## P63/mmc Nb4AlC3(0001) on P6/mmm HfB2(0001)
r2SCAN+rVV10 results
ideal work of separation: 7.34 J/m²
shortest film–substrate distance: 2.49 Å
contact potential difference: -1.64 eV

## Cmcm CaAg(010) on Fm-3m Mg2Ge(111)
r2SCAN+rVV10 results
remark: this method failed a lab check: work of separation
ideal work of separation: 1.09 J/m²

## Sr3SiO(001) covered by AlAs(110), coincidence cell 2
r2SCAN+rVV10 results
ideal work of separation: 1.23 J/m²
shortest film–substrate distance: 2.31 Å
dipole potential step across the interface: 2.35 eV

## SrCaSi(001) covered by Sb(01-15), coincidence cell 2
r2SCAN+rVV10 results
remark: this method failed a lab check: work of separation
ideal work of separation: 1.03 J/m²